Computed values

DFT-r2SCAN run on MgCdPdO4 (Imma) finished: electrons per atom (filled shells, Cd 4d) = 9.9, band centre from the valence band top (filled shells, Cd 4d) = -6.76 eV, electrons per atom (filled shells, Pd 4d) = 7.9, band centre from the valence band top (filled shells, Pd 4d) = -3.64 eV, electrons per atom (filled shells, O 2p) = 5.1, band centre from the valence band top (filled shells, O 2p) = -2.73 eV
r2SCAN+U run on monoclinic CdCoO12P4 (C2/c, #15) finished: electrons per atom (filled shells, O 2p) = 5.0, band centre from the valence band top (filled shells, O 2p) = -3.84 eV
DFT-r2SCAN run on tetragonal Ca2FeNZn (P4/mmm, #123) finished: electrons per atom (filled shells, Fe 3d) = 6.6, band centre from the Fermi level (filled shells, Fe 3d) = -2.68 eV, electrons per atom (filled shells, Zn 3d) = 10, band centre from the Fermi level (filled shells, Zn 3d) = -7.32 eV, electrons per atom (filled shells, N 2p) = 4.6, band centre from the Fermi level (filled shells, N 2p) = -3.92 eV
r2SCAN+rVV10 run on monoclinic In2SiTe6 (C2/c, #15) finished: electrons per atom (filled shells, In 5s) = 1.2, band centre from the valence band top (filled shells, In 5s) = -5.73 eV, electrons per atom (filled shells, In 5p) = 1.7, electrons per atom (filled shells, Si 3p) = 2.5, electrons per atom (filled shells, Te 5s) = 1.8, band centre from the valence band top (filled shells, Te 5s) = -10.87 eV
r2SCAN+U run on triclinic CrO5P (P-1, #2) finished: electrons per atom (filled shells, Cr 3d) = 3.9, band centre from the valence band top (filled shells, Cr 3d) = -4.03 eV, electrons per atom (filled shells, P 3p) = 1.0, band centre from the valence band top (filled shells, P 3p) = -5.44 eV, electrons per atom (filled shells, O 2p) = 4.8, band centre from the valence band top (filled shells, O 2p) = -3.26 eV
DFT-r2SCAN run on MoCr2Ge (P42/mmc) finished: electrons per atom (filled shells, Ge 4p) = 3.0, band centre from the Fermi level (filled shells, Ge 4p) = -4.23 eV
DFT-r2SCAN run on La2Ni4SnP3 (P-4m2) finished: electrons per atom (filled shells, Sn 5s) = 1.4, band centre from the Fermi level (filled shells, Sn 5s) = -7.84 eV, electrons per atom (filled shells, Sn 5p) = 2.7, electrons per atom (filled shells, P 3p) = 3.8, band centre from the Fermi level (filled shells, P 3p) = -4.19 eV
DFT-r2SCAN run on monoclinic As2Rh2Sr (P2_1/c, #14) finished: electrons per atom (filled shells, Rh 4d) = 8.3, band centre from the Fermi level (filled shells, Rh 4d) = -3.15 eV, electrons per atom (filled shells, As 4s) = 1.7, band centre from the Fermi level (filled shells, As 4s) = -11.94 eV, electrons per atom (filled shells, As 4p) = 3.7, band centre from the Fermi level (filled shells, As 4p) = -4.25 eV
DFT-r2SCAN run on monoclinic Al3Hf2N3Sc4 (C2/c, #15) finished: electrons per atom (filled shells, Sc 3d) = 1.7, band centre from the Fermi level (filled shells, Sc 3d) = -2.22 eV, electrons per atom (filled shells, Hf 5d) = 2.7, band centre from the Fermi level (filled shells, Hf 5d) = -2.75 eV, electrons per atom (filled shells, Al 3p) = 2.3, band centre from the Fermi level (filled shells, Al 3p) = -2.20 eV
r2SCAN+U+rVV10 run on triclinic Br3RbTi (P-1, #2) finished: electrons per atom (filled shells, Rb 4p) = 6.0, band centre from the valence band top (filled shells, Rb 4p) = -11.50 eV, electrons per atom (filled shells, Ti 3d) = 2.7, band centre from the valence band top (filled shells, Ti 3d) = -1.30 eV, electrons per atom (filled shells, Br 4p) = 5.6, band centre from the valence band top (filled shells, Br 4p) = -3.58 eV
r2SCAN+rVV10 run on rhombohedral ordered Rb0.8Na0.2At (R-3m, #166) finished: electrons per atom (filled shells, Rb 4p) = 6.0, band centre from the valence band top (filled shells, Rb 4p) = -9.90 eV, electrons per atom (filled shells, At 6p) = 5.7, band centre from the valence band top (filled shells, At 6p) = -0.63 eV
DFT-r2SCAN run on hexagonal Sn6Ta6Y (P6/mmm, #191) finished: electrons per atom (filled shells, Sn 5p) = 2.8, band centre from the Fermi level (filled shells, Sn 5p) = -3.08 eV
DFT-r2SCAN run on rhombohedral Cu2Ga2LaY2 (R-3m, #166) finished: electrons per atom (filled shells, La 5d) = 2.0, band centre from the Fermi level (filled shells, La 5d) = -2.15 eV, electrons per atom (filled shells, La 4f) = 0.2, band centre from the Fermi level (filled shells, La 4f) = -1.26 eV, electrons per atom (filled shells, Y 4d) = 2.1, band centre from the Fermi level (filled shells, Y 4d) = -1.66 eV
DFT-r2SCAN run on CGeTi2 MAX phase (P6_3/mmc, #194) finished: electrons per atom (filled shells, Ti 3d) = 2.9, band centre from the Fermi level (filled shells, Ti 3d) = -2.69 eV, electrons per atom (filled shells, Ge 4s) = 1.5, band centre from the Fermi level (filled shells, Ge 4s) = -8.76 eV, electrons per atom (filled shells, Ge 4p) = 2.9, band centre from the Fermi level (filled shells, Ge 4p) = -3.23 eV
r2SCAN+U run on tetragonal Cr2O8PaTi (I-4m2, #119) finished: electrons per atom (filled shells, Cr 3d) = 4.0, band centre from the valence band top (filled shells, Cr 3d) = -3.20 eV, electrons per atom (filled shells, Pa 6d) = 1.5, band centre from the valence band top (filled shells, Pa 6d) = -4.91 eV, electrons per atom (filled shells, Pa 5f) = 1.5, band centre from the valence band top (filled shells, Pa 5f) = -3.34 eV
r2SCAN+rVV10 run on orthorhombic AgSe3TlU (Cmcm, #63) finished: electrons per atom (filled shells, U 5f) = 2.9, electrons per atom (filled shells, Se 4p) = 4.5
r2SCAN+rVV10 run on monoclinic C8H7N3OS (P2_1/c, #14) finished: electrons per atom (filled shells, N 2p) = 3.2, band centre from the valence band top (filled shells, N 2p) = -4.57 eV, electrons per atom (filled shells, S 3p) = 3.7, band centre from the valence band top (filled shells, S 3p) = -3.20 eV
DFT-r2SCAN run on rhombohedral CaCoLa2 (R-3m, #166) finished: electrons per atom (filled shells, La 5d) = 2.3, band centre from the Fermi level (filled shells, La 5d) = -1.59 eV, electrons per atom (filled shells, La 4f) = 0.2, band centre from the Fermi level (filled shells, La 4f) = -1.37 eV, electrons per atom (filled shells, Co 3d) = 8.0, band centre from the Fermi level (filled shells, Co 3d) = -1.58 eV
DFT-r2SCAN run on cubic rubidium hexafluoroscandate (Rb3ScF6) (Fm-3m, #225) finished: electrons per atom (filled shells, Rb 4p) = 6.0, band centre from the valence band top (filled shells, Rb 4p) = -7.11 eV, electrons per atom (filled shells, Sc 3d) = 1.1, band centre from the valence band top (filled shells, Sc 3d) = -1.41 eV, electrons per atom (filled shells, F 2p) = 5.7, band centre from the valence band top (filled shells, F 2p) = -0.75 eV
DFT-r2SCAN run on monoclinic AlS2SeY4 (P2/m, #10) finished: electrons per atom (filled shells, S 3p) = 4.7, band centre from the Fermi level (filled shells, S 3p) = -5.19 eV
r2SCAN+rVV10 run on orthorhombic CCl2F3I (Cmce, #64) finished: electrons per atom (filled shells, C 2p) = 1.3, band centre from the valence band top (filled shells, C 2p) = -9.11 eV, electrons per atom (filled shells, I 5p) = 3.9, band centre from the valence band top (filled shells, I 5p) = -3.29 eV, electrons per atom (filled shells, Cl 3p) = 5.4, band centre from the valence band top (filled shells, Cl 3p) = -1.91 eV
DFT-r2SCAN run on RbKNbF6 (P-31c) finished: electrons per atom (filled shells, F 2p) = 5.6, band centre from the valence band top (filled shells, F 2p) = -6.39 eV
DFT-r2SCAN run on cubic CdH6IrNa (F-43m, #216) finished: electrons per atom (filled shells, Ir 5d) = 8.2, band centre from the valence band top (filled shells, Ir 5d) = -1.51 eV, electrons per atom (filled shells, Cd 4d) = 10, band centre from the valence band top (filled shells, Cd 4d) = -6.97 eV, electrons per atom (filled shells, H 1s) = 1.3, band centre from the valence band top (filled shells, H 1s) = -2.62 eV
DFT-r2SCAN run on rhombohedral Co3MnNb2 (R-3m, #166) finished: electrons per atom (filled shells, Nb 4d) = 4.4, band centre from the Fermi level (filled shells, Nb 4d) = -2.46 eV, electrons per atom (filled shells, Mn 3d) = 5.8, band centre from the Fermi level (filled shells, Mn 3d) = -2.62 eV, electrons per atom (filled shells, Co 3d) = 7.8, band centre from the Fermi level (filled shells, Co 3d) = -2.56 eV
DFT-r2SCAN run on tetragonal As3Ba2MnPd4 (P-4m2, #115) finished: electrons per atom (filled shells, As 4s) = 1.7, band centre from the Fermi level (filled shells, As 4s) = -11.18 eV, electrons per atom (filled shells, As 4p) = 4.0, band centre from the Fermi level (filled shells, As 4p) = -3.30 eV
r2SCAN+U+rVV10 run on CrH2P3O10·2H2O (P2/c) finished: electrons per atom (filled shells, Cr 3d) = 4.0, band centre from the valence band top (filled shells, Cr 3d) = -2.20 eV, electrons per atom (filled shells, H 1s) = 0.4, band centre from the valence band top (filled shells, H 1s) = -7.56 eV, electrons per atom (filled shells, P 3p) = 1.1, band centre from the valence band top (filled shells, P 3p) = -6.57 eV
DFT-r2SCAN run on hexagonal AuGaHf (P-6m2, #187) finished: electrons per atom (filled shells, Hf 5d) = 3.0, band centre from the Fermi level (filled shells, Hf 5d) = -2.85 eV, electrons per atom (filled shells, Au 5d) = 9.4, band centre from the Fermi level (filled shells, Au 5d) = -5.88 eV, electrons per atom (filled shells, Ga 4s) = 1.2, band centre from the Fermi level (filled shells, Ga 4s) = -7.48 eV
r2SCAN+U+rVV10 run on chalcanthite (CuSO4·5H2O) finished: electrons per atom (filled shells, O 2p) = 5.0, band centre from the valence band top (filled shells, O 2p) = -3.62 eV
DFT-r2SCAN run on monoclinic ClF6Na2 (P2_1/c, #14) finished: electrons per atom (filled shells, Cl 3p) = 3.1, band centre from the valence band top (filled shells, Cl 3p) = -6.32 eV, electrons per atom (filled shells, F 2p) = 5.5, band centre from the valence band top (filled shells, F 2p) = -2.49 eV
DFT-r2SCAN run on monoclinic IrSc6Zn3 (P2_1/m, #11) finished: electrons per atom (filled shells, Sc 3d) = 2.0, band centre from the Fermi level (filled shells, Sc 3d) = -1.65 eV, electrons per atom (filled shells, Ir 5d) = 8.1, band centre from the Fermi level (filled shells, Ir 5d) = -3.16 eV, electrons per atom (filled shells, Zn 3d) = 9.9, band centre from the Fermi level (filled shells, Zn 3d) = -7.20 eV
DFT-r2SCAN run on Hf2Rh3Ga (P-3m1) finished: electrons per atom (filled shells, Hf 5d) = 2.8, band centre from the Fermi level (filled shells, Hf 5d) = -3.61 eV, electrons per atom (filled shells, Rh 4d) = 8.3, band centre from the Fermi level (filled shells, Rh 4d) = -3.38 eV, electrons per atom (filled shells, Ga 4s) = 1.1, band centre from the Fermi level (filled shells, Ga 4s) = -7.66 eV
DFT-r2SCAN run on Gd4O4(BO3)Cl (P21/c) finished: electrons per atom (filled shells, O 2p) = 4.9, band centre from the valence band top (filled shells, O 2p) = -1.94 eV, electrons per atom (filled shells, Cl 3p) = 5.5, band centre from the valence band top (filled shells, Cl 3p) = -2.24 eV